Computed values

| Crystal | Symmetry | Functional | Remark | Result |
|---|---|---|---|---|
| Li4PbSb2 | R-3m | DFT (PBEsol) | - | cell volume (hexagonal axes) 461.9 Å³; number of formula units Z 3; volume per atom 21.99 Å³ |
| CrGe2V | Pnma | DFT (r2SCAN) | - | unit-cell volume (Z = 4) 249.4 Å³ |
| Co3Ru | Cmmm | DFT (PBE) | - | volume of the conventional unit cell (Z = 2) 93.65 Å³ |
| Ba4O8SiSn | Pm | hybrid DFT (HSE06) | - | conventional cell volume 262.9 Å³; number of atoms in the cell 14 |
| Ce2S2Te | P-3m1 | DFT (PBEsol) | - | unit cell volume (Z = 1) 135.7 Å³ |
| SnGeO4 | Cmmm | PET-OMat-S (machine-learned potential) | - | volume of the conventional unit cell 134.0 Å³; number of formula units Z 2 |
| C7H6FN3O4S2 | P1 | rVV10 | doubtful: the cell isn't fully relaxed | unit-cell volume 254.5 Å³; number of atoms in the cell 23; volume per atom 11.07 Å³ |
| CdMg2O5Zn2 | I-4m2 | DFT (r2SCAN) | - | unit cell volume 252.0 Å³; number of formula units Z 2 |
| TaTiW2 | Pmmm | PET-OMAD-S (machine-learned potential) | - | cell volume V 64.22 Å³; number of atoms in the cell 4 |
| AlCu2O4Sc | C2/m | SevenNet-l3i5+D3(BJ) (machine-learned potential) | - | volume of the conventional unit cell (Z = 2) 181.5 Å³; volume per atom 11.35 Å³ |
| NbW | Cmmm | DFT (PBE) | - | unit cell volume (Z = 2) 67.56 Å³ |
| MoO5Si | Cc | DFT (r2SCAN) | - | cell volume (Z = 4) 358.4 Å³ |